| compound | space group | case | theory | remark | result |
|---|---|---|---|---|---|
| monolayer AlOCl stacked on monolayer SiH | - | - | r2SCAN+rVV10 with HSE06 band edges | - | band offset CBM(AlOCl) − CBM(SiH) 1.27 eV |
| SmPO4 | P6422 | at 600 K | r²SCAN | - | lattice contribution to the thermal conductivity parallel to a 1.9 W/m-K; lattice thermal conductivity along [010] 1.9 W/m-K; lattice part of the thermal conductivity along c 3.3 W/m-K |
| Cu₄Si₄Y₃ | Immm, no. 71 | - | r²SCAN | - | Vzz(Cu) -2.04 ×10²¹ V/m²; EFG asymmetry parameter η at the Cu site 0.61; modulus of the copper nuclear quadrupole coupling e²Qq/h 10.8 MHz; max. NQR freq. (Cu) 5.75 MHz |
| Al5C3N | P63mc | C vacancy, site 2b at 1/3 2/3 0.98 | r2SCAN with HSE06 band edges | further charges may be stable | no. of unpaired electrons for defect charge +2 0.00; no. of unpaired electrons for defect charge +1 1; no. of unpaired electrons for defect charge 0 0.00 |